Calculated properties

Formula & Space group & Method & Remark & Result \\
\hline
HgCuAgGeSe4 & I-4, #82 & r2SCAN+rVV10 & only rough, in a semimetal & ratio of the second-greatest to the greatest of the three principal plasma energies 1 \\
TmPdSn & Pnma & DFT (r2SCAN) & - & ratio of the second-greatest to the greatest of the three principal plasma energies 0.88; share of sunlight that a flat surface absorbs 49 %; transmittance of daylight through a film 10 nm thick 35 %; plasmonic quality −ε1/ε2 at 633 nm 0.00; reflectance at 633 nm 51 %; contrast of the reflectance between polarisations at 633 nm 17 points \\
Nb6GeC3 & P21/m & DFT (r2SCAN) & - & ratio of the second-greatest to the greatest of the three principal plasma energies 0.88; share of sunlight that a flat surface absorbs 42 %; transmittance of daylight through a film 10 nm thick 20 %; plasmonic quality −ε1/ε2 at 633 nm 0.00; reflectance at 633 nm 55 %; contrast of the reflectance between polarisations at 633 nm 3 points \\